SrCaAg3 (No. 63) by r²SCAN -> K0 40 GPa
La3MgO (No. 47) by r2SCAN+rVV10 (remark: metallic, and in good metals electrons carry most of the heat) -> ratio of bulk to shear moduli (K/G) 1.76, longitudinal wave velocity 3.80 km/s, shear wave velocity 2.16 km/s, mean sound velocity vm 2.40 km/s, ΘD 238 K, lower limit of lattice thermal conductivity 0.50 W/mK